Calculations on Ca₂Sb₂O₂Se₃ (space group C2/m, monoclinic) with r2SCAN (remark: without LO-TO splitting) yield a highest optical phonon frequency at Γ of 607 cm⁻¹.

Calculations on Al₄NbTi₃ (space group Pm, monoclinic) with PBEsol (remark: without LO-TO splitting) yield a highest optical phonon frequency at Γ of 363 cm⁻¹.

With r2SCAN, we obtain for Ga₃PAs₂ (space group Imm2, orthorhombic) a calculated smallest direct gap of 1.383 eV.

Calculations on Pb₀.₅Sr₀.₅SnO₃/BaTiO₃, pseudomorphic on BaTiO₃(001) with a dielectric-dependent hybrid + SOC (remark: this method failed a lab check: barrier for electrons) yield an electron barrier from Pb0.5Sr0.5SnO3 into BaTiO3 of -0.464 eV.

Calculations on In₃Sc₆CdMg₂ (space group C2/m, monoclinic) (-1.2% biaxial strain in the (100) plane) with PET-MAD-S 1.6 (machine-learned potential) yield a lowest optical phonon frequency at Γ (imaginary shown as negative) of 55.18 cm⁻¹.

Calculations on AlCu₃ (space group R3̄m, rhombohedral) with r2SCAN yield an Im ε_inter at ħω = 3 eV of 13 and an Im ε_inter at ħω = 5 eV of 7.9.

Calculations on Zn₂SiS₄ (space group I4̄2m, tetragonal) with Boltzmann equation in r²SCAN yield a r2SCAN BTE coherent share of κ_lat at room temperature of 0.74 %, a ratio of the largest to the smallest principal lattice thermal conductivity at room temperature calculated with r2SCAN of 1.39, a smallest principal value of the lattice thermal conductivity tensor at room temperature calculated with the r²SCAN functional of 11.76 W/mK, a mean phonon Γ/ω (r2SCAN, 300 K) of 1.6 % and a Tr(κL)/3 at room temperature from DFT (r2SCAN) and the Boltzmann transport equation of 13.31 W/mK.

With r2SCAN, we obtain for InAuCe (space group P6̄2m, hexagonal) an Im ε_inter at ħω = 3 eV of 14 and an Im ε_inter at ħω = 5 eV of 6.8.

With r²SCAN+rVV10, we obtain for Ag₂SrNaTe₄ (space group I4mm, tetragonal) an Im ε_inter at ħω = 0.5 eV of 21, an Im ε_inter at ħω = 0.75 eV of 5.7, an Im ε_inter at ħω = 1 eV of 2.6, an Im ε_inter at ħω = 1.25 eV of 1.5, an Im ε_inter at ħω = 1.5 eV of 0.99 and an Im ε_inter at ħω = 2 eV of 0.90.

Calculations on the (10-12) surface of SrCuAs (space group P63/mmc) (ending in CuAs over 2 Sr, from the bulk band edges) with r2SCAN yield a surface ionisation energy of 2.90 eV.

Calculations on Si on Ga's site in Ba2GaGeN (space group P21/m) (in the growth that favours it most) with r²SCAN+rVV10 with HSE06 band edges (remark: further charges may be stable) yield an energy of formation for net charge +1 with the electron chemical potential at the VBM of 1.40 eV and an energy of formation for net charge 0 with the electron chemical potential at the VBM of 1.77 eV.

With r2SCAN, we obtain for a β-YF₃(121) slab a specific surface energy of 0.85 J/m2.

Calculations on HfGeO₄ (space group Pmn2₁, orthorhombic) with MACE-MPA-0 (machine-learned potential) yield a lowest optical phonon frequency at Γ (imaginary shown as negative) of -101.5 cm⁻¹.

Calculations on AlCa₃O (space group Pm3̄m, cubic) (on the lattice of Ca3InO) with PBEsol yield a near-Fermi-level density of states (DOS, window half-width ≈ 0.2 eV) of 0.728 states/eV per atom.

With an index that was given by hand, we obtain for MnTa₂B₂ (space group P4/mbm, tetragonal) (gap: HSE06, wavelength: 248, period: 100, width: 30, height: 150) (remark: with an index that was given by hand) a polarization extinction ratio (PER) of the wire grid at 248 nm of 32.1 dB, a TM transmittance of the wire-grid polarizer at 248 nm of 46 %, a film RI at 248 nm of 2.24 and an imaginary part of the film's refractive index at 248 nm of 2.45.

With r²SCAN+rVV10, we obtain for C₁₂H₁₂O₇ (space group P1̄, triclinic) a heat of formation of -0.47 eV atom⁻¹.

With r2SCAN, we obtain for CuIrMg₂ (space group Fm3̄m, cubic) a plasma energy of 6.35 eV, a root mean square (RMS) electron velocity on the Fermi surface of 8.25 ×10⁵ m/s and a ρ·λ of 10.6 ×10⁻¹⁶ Ω m².

With r²SCAN+rVV10, we obtain for NaSr2PuTe4 (space group P2/m) an average QTAIM atomic volume of Na of 10.1 Å³, an average QTAIM atomic volume of Sr of 20.4 Å³, an average QTAIM atomic volume of Pu of 23.8 Å³ and an average QTAIM atomic volume of Te of 50.4 Å³.

With r2SCAN, we obtain for Ca₇H₁₂Br₂ (space group P6̄, hexagonal) an energy above the convex hull of 7 meV per atom, a cohesive energy (E_coh) of 3.07 eV atom⁻¹ and a density of 2.62 g/cm3.

Calculations on P replacing La (P_La) in a-La₂O₃ with HSE06 (remark: this method failed its lab check; a learned potential made the glass; the carrier often lies away from the defect) yield a CTL standard deviation across sites, (+2/+1), relative to E_VBM of 0.04 eV, a CTL standard deviation across sites, (+1/0), relative to E_VBM of 0.29 eV and a CTL standard deviation across sites, (0/-1), relative to E_VBM of 0.35 eV.

With r²SCAN+U, we obtain for V₃ZrO₉ (space group Cc, monoclinic) an average phonon frequency of the Zr atoms of 193 cm⁻¹, an average phonon frequency of the V atoms of 397 cm⁻¹ and an average phonon frequency of the O atoms of 400 cm⁻¹.

With SevenNet-0 (machine-learned potential), we obtain for Al₂B (space group P3̄m1, trigonal) a lowest optical phonon frequency at Γ (imaginary shown as negative) of 69.49 cm⁻¹.

Calculations on BiCr₃B₄O₁₂ (space group R32, rhombohedral) with r²SCAN+U yield an average spin moment ms per Cr site including the moments it induces of 3 μ_B.

With r2SCAN, we obtain for Mg3Rh2AgIn3 (space group P-62m) a (ρλ)_max (worst transport axis) of 17.1 ×10⁻¹⁶ Ω m².